{"formula": "Pt3Rb2S4", "sg": "Fmmm", "case": "Sr at the Rb position, Δμ at the growth limit of lowest defect ΔH_f", "xc": "r2SCAN+rVV10 with HSE06 band edges", "remark": "further charges may be stable", "formation energy with Fermi level at valence band top (charge +1) [eV]": 0.70}
{"formula": "Pr3Rb3P4S16", "sg": "P-1", "case": "antisite Pr on the Rb sublattice, 2i site, fractional coordinates 0.23, 0.42, 0.65, growth regime where this defect forms most readily", "xc": "r2SCAN+rVV10 with HSE06 band edges", "remark": "further charges may be stable", "formation energy with Fermi level at valence band top (charge +2) [eV]": -1.37, "formation energy with Fermi level at valence band top (charge +1) [eV]": 0.83, "formation energy with Fermi level at valence band top (charge 0) [eV]": 2.73}
{"formula": "BeZn3Te4", "sg": "I-42m", "case": "H in an interstitial position, Δμ at the growth limit of lowest defect ΔH_f", "xc": "r2SCAN+rVV10 with HSE06 band edges", "formation energy with Fermi level at valence band top (charge +1) [eV]": 1.35, "formation energy with Fermi level at valence band top (charge 0) [eV]": 2.83, "formation energy with Fermi level at valence band top (charge -1) [eV]": 3.04}
{"formula": "β-HfSrS3", "case": "Sr vacancy, Δμ at the growth limit of lowest defect ΔH_f", "xc": "r2SCAN with HSE06 band edges", "remark": "further charges may be stable", "formation energy with Fermi level at valence band top (charge +4) [eV]": 0.03, "formation energy with Fermi level at valence band top (charge +2) [eV]": 0.60, "formation energy with Fermi level at valence band top (charge +1) [eV]": 2.25, "formation energy with Fermi level at valence band top (charge 0) [eV]": 2.83, "formation energy with Fermi level at valence band top (charge -2) [eV]": 3.93}